Computed values

Q: What does DFT-r2SCAN give for Ga3NP2 (space group P3m1)?
A: The cell volume (6 atoms) is 103.3 Å³.

Q: What does DFT-r2SCAN give for BiHf (space group Cmcm)?
A: The unit cell volume (24 atoms) is 591.1 Å³.

Task: estimate the r2SCAN+rVV10 result for CNbTi (space group P3m1).
Answer: unit cell volume (Z = 1) 40.50 Å³

Task: estimate the r2SCAN+rVV10 result for Al2Cu2GaNiTi3 (space group Amm2).
Answer: unit-cell volume 253.0 Å³, number of formula units Z 2 and volume per atom 14.06 Å³

Task: estimate the DFT-r2SCAN result for AuPtRhY (space group Pmmm).
Answer: volume of the unit cell (Z = 1) 69.76 Å³ and volume per atom 17.44 Å³

Task: estimate the DFT-PBEsol result for InAlAsSb (space group R3m).
Answer: cell volume V (hexagonal axes, 12 atoms) 341.7 Å³

Q: What does rev-vdW-DF2 give for ordered AgInSe0.5S1.5 (space group C2)?
A: The unit cell volume (16 atoms) is 407.7 Å³.

Task: estimate the r2SCAN+D4 result for SiSe2 (space group P-3m1).
Answer: cell volume V (Z = 1) 65.11 Å³